Sr3Y2Sb4 (P-3m1) by r²SCAN => volume of the conventional unit cell (Z = 1) 344.3 Å³
Ba2CaZn3O3S3 (R3) by HSE06 => conventional cell volume (hexagonal axes) 721.0 Å³, number of formula units Z 3
CsHg2I5 (I4/mcm) by r2SCAN+rVV10 => cell volume 1452 Å³, number of atoms in the cell 32
ullmannite-type PdSbSe by r²SCAN => unit cell volume (Z = 4) 260.8 Å³